Computed values

## Zr2IrAu (Amm2)
r2SCAN results
interband contribution to ε2 at 3 eV: 16
interband contribution to ε2 at 5 eV: 9.2

## ZrTaRu₂ (Fm3̄m)
r2SCAN results
interband contribution to ε2 at 3 eV: 25
interband contribution to ε2 at 5 eV: 15